r2SCAN meta-GGA gives Cl4 Li2 Mg1 [Imma] a total magnetic moment of 0.00 μB per formula unit.

r2SCAN meta-GGA gives Bi1 Pd2 Po1 [P-6m2] a total magnetic moment of 0.00 μB per formula unit.

GGA-PBE gives La1 Mn1 N2 [I-42d] a total magnetic moment of 0.00 μB per formula unit.

r²SCAN+rVV10 gives Sr1 Te4 Y2 [Pnma] a total magnetic moment of 0.00 μB per formula unit.

r²SCAN+U predicts that iron(II) phosphite [Pmn21] has a total magnetic moment of 0.00 μB per formula unit.

r2SCAN meta-GGA predicts that Cr2Nb5O4 [I4/mmm] has a total magnetic moment of 0.75 μB per formula unit.

r2SCAN meta-GGA gives Al1 Co4 Ge3 [R3] a total magnetic moment of 3.00 μB per formula unit.

GGA-PBEsol gives Cs1 La1 O6 Zr2 [Pmc21] a total magnetic moment of 0.00 μB per formula unit.

r²SCAN+rVV10 gives In1 Na2 Pb1 [Pmmm] a total magnetic moment of 0.00 μB per formula unit.

r2SCAN meta-GGA gives Co2 Pd1 [I4/mmm] a total magnetic moment of 4.13 μB per formula unit.

r2SCAN meta-GGA gives Fe3 Se1 [P4/nmm] (remark: the magnetic order is undecided) a total magnetic moment of 8.22 μB per formula unit.

r2SCAN meta-GGA predicts that cesium orthovanadate [P21/m] has a total magnetic moment of 0.00 μB per formula unit.

r²SCAN+U gives NiTeO4 [P21/c] a total magnetic moment of 0.00 μB per formula unit.

GGA-PBEsol gives Gd1 S2 Tl1 [R-3m] (remark: other calculations of this phase find no net moment) a total magnetic moment of 7.0 μB per formula unit.

r2SCAN meta-GGA predicts that Li1 Pt2 Zn1 [I4/mmm] has a total magnetic moment of 0.00 μB per formula unit.

r2SCAN meta-GGA predicts that α-tungsten trioxide [P4/ncc] has a total magnetic moment of 0.00 μB per formula unit.

rev-vdW-DF2 gives FeCoSe [P-3m1] (remark: another spin order may be lower) a total magnetic moment of 3.29 μB per formula unit.

rVV10 predicts that Pt3 Se5 Te3 V1 [P3m1] (remark: another spin order may be lower) has a total magnetic moment of 1.55 μB per formula unit.

r2SCAN meta-GGA predicts that gallium oxide [Im-3m] has a total magnetic moment of 0.00 μB per formula unit.

HSE06 hybrid DFT predicts that Fe1 Ir3 Mn4 [I4/mmm] (remark: another spin order may be lower) has a total magnetic moment of 17.36 μB per formula unit.

r2SCAN meta-GGA gives YCrSe3 [Pnma] a total magnetic moment of 3.0 μB per formula unit.

r2SCAN meta-GGA predicts that Mn3 Ni2 Pt3 [Immm] has a total magnetic moment of 0.00 μB per formula unit.

r2SCAN meta-GGA gives Al4 Ce1 Co1 [Pmma] a total magnetic moment of 1.09 μB per formula unit.

GGA-PBEsol gives In1 Mn5 [Cmmm] (remark: another spin order may be lower) a total magnetic moment of 3.28 μB per formula unit.

r²SCAN+U predicts that Cs1 F6 Ge1 V1 [P1] has a total magnetic moment of 2.00 μB per formula unit.

r2SCAN meta-GGA predicts that Be3 N4 W1 [P-43m] has a total magnetic moment of 0.00 μB per formula unit.

GGA-PBEsol gives Br1 Mn2 P1 [P3m1] (remark: not the ground state) a total magnetic moment of 7.03 μB per formula unit.

r²SCAN+U predicts that monoclinic FeAsO4 [P21/c] has a total magnetic moment of 0.00 μB per formula unit.

rev-vdW-DF2 predicts that Co1 V1 [Pm-3m] has a total magnetic moment of 1.86 μB per formula unit.

r²SCAN+rVV10 predicts that Cl1 Hg1 I1 [Cmc21] has a total magnetic moment of 0.00 μB per formula unit.

GGA-PBEsol gives Hf1 O9 Ru2 Sr3 [P-3m1] (remark: another spin order may be lower) a total magnetic moment of 3.96 μB per formula unit.

WC gives Li2 Mn2 Se6 Ti1 [P-31m] (remark: another spin order may be lower) a total magnetic moment of 7.61 μB per formula unit.